Calculated properties

## ZnSiTe3 [Pcca]
r2SCAN+rVV10 results
enthalpy of formation: -0.21 eV/atom

## CaBC5 [C2]
DFT-r2SCAN results
enthalpy of formation: -0.22 eV/atom

## ordered Ge0.8Si0.2 [I41/a]
r2SCAN+rVV10 results
enthalpy of formation: 0.01 eV/atom

## Zr2TaNbB4 [Pmm2]
DFT-r2SCAN results
enthalpy of formation: -0.79 eV/atom

## Li3Mn2NiP3 [P4/nmm]
DFT-r2SCAN results
enthalpy of formation: -0.70 eV/atom

## Ru2TiSi [Fm-3m]
r2SCAN+rVV10 results
enthalpy of formation: -0.98 eV/atom

## CsCaN3O6 [R3]
DFT-HSE06 results
enthalpy of formation: -1.01 eV/atom

## ordered W0.5Mo0.5O2 [Cm], free-standing 2D crystal, 1 monolayer
DFT-PBE results
remark: doubtful: it includes the strain energy of another functional's geometry
enthalpy of formation: -1.93 eV/atom